{"compound": "MgAl4O7", "space_group": "R-3", "system": "gap: G0W0", "method": "the Bethe-Salpeter equation (on r²SCAN's bands, from G0W0's gap)", "calculated photon energy of the first bright exciton (counted from G0W0's gap) [eV]": 7.29}
{"compound": "Sr(OH)Cl", "space_group": "P63mc", "method": "the Bethe-Salpeter equation (on r²SCAN's bands, from G0W0's gap)", "calculated photon energy of the first bright exciton (counted from G0W0's gap) [eV]": 7.22}
{"compound": "Li2GeSiO5", "space_group": "Cm", "system": "gap: G0W0", "method": "the Bethe-Salpeter equation (on r²SCAN's bands, from G0W0's gap)", "calculated photon energy of the first bright exciton (counted from G0W0's gap) [eV]": 5.91}
{"compound": "calcite-type ScBO3", "space_group": "R-3c", "system": "gap: G0W0", "method": "the Bethe-Salpeter equation (on r²SCAN's bands, from G0W0's gap)", "calculated photon energy of the first bright exciton (counted from G0W0's gap) [eV]": 6.60}
{"compound": "Na3Li2Ge2S5", "space_group": "P-1", "system": "gap: G0W0", "method": "the Bethe-Salpeter equation (on r²SCAN's bands, from G0W0's gap)", "calculated photon energy of the first bright exciton (counted from G0W0's gap) [eV]": 3.02}
{"compound": "Na2TiO3", "space_group": "P21/c", "system": "gap: G0W0", "method": "the Bethe-Salpeter equation (on r²SCAN's bands, from G0W0's gap)", "calculated photon energy of the first bright exciton (counted from G0W0's gap) [eV]": 4.43}
{"compound": "K2Sb2B2O7", "space_group": "P-3m1", "system": "gap: G0W0", "method": "the Bethe-Salpeter equation (on r²SCAN's bands, from G0W0's gap)", "calculated photon energy of the first bright exciton (counted from G0W0's gap) [eV]": 4.42}
{"compound": "InAlSiO4", "space_group": "P63", "system": "gap: G0W0", "method": "the Bethe-Salpeter equation (on r²SCAN's bands, from G0W0's gap)", "calculated photon energy of the first bright exciton (counted from G0W0's gap) [eV]": 5.07}
{"compound": "Na32PdO15", "space_group": "Im-3m", "system": "gap: G0W0", "method": "the Bethe-Salpeter equation (on r²SCAN's bands, from G0W0's gap)", "calculated photon energy of the first bright exciton (counted from G0W0's gap) [eV]": 2.76}
{"compound": "K2LiAuS2", "space_group": "Cccm", "system": "gap: G0W0", "method": "the Bethe-Salpeter equation (on r²SCAN's bands, from G0W0's gap)", "calculated photon energy of the first bright exciton (counted from G0W0's gap) [eV]": 3.93}